Q: What does DFT-HSE06 give for the Al_i defect in a-La2O3 (averaged over sites) (remark: this method failed its lab check; a learned potential made the glass; only 1 of 4 sites gave a value)?
A: The U_eff (q = +2) is -0.93 eV.

Q: What does DFT-r2SCAN give for Ca2IrZn3 (P63/mmc, No. 194)?
A: The shear modulus G is 33.2 GPa, the elastic modulus is 86.8 GPa, the Poisson ratio (ν) is 0.31, the calculated density is 7.00 g cm⁻³, the bulk modulus −V(∂P/∂V) is 73.9 GPa and the universal anisotropy index A^U is 0.31.